{"compound": "BiPd₄As", "space_group": "C2/c", "method": "r2SCAN meta-GGA", "electronic DOS at the Fermi energy [per eV per atom]": 0.48}